Formula & Symmetry & Method & Result \\
\hline
Lu2Sc3AgSe8 & R3m, #160 & BEEF-vdW & cell volume V (hexagonal axes, Z = 3) 1145 Å³ \\
PtS & P4_2/m, #84 & r²SCAN & unit cell volume 275.2 Å³; number of formula units Z 8; volume per atom 17.20 Å³ \\
InGe & I-4m2, #119 & r²SCAN & unit cell volume (Z = 2) 90.53 Å³ \\
Hg & P6/mmm, #191 & GGA-PBE & volume of the conventional unit cell 90.48 Å³; number of atoms in the cell 3; volume per atom 30.16 Å³ \\